{"compound": "Ba4PtAg", "space_group": "P4/mmm", "method": "DFT (r2SCAN)", "L* (CIELAB colour)": 71, "CIELAB a*": 14, "CIE 1976 b* coordinate": 49, "C* (CIELAB color)": 51}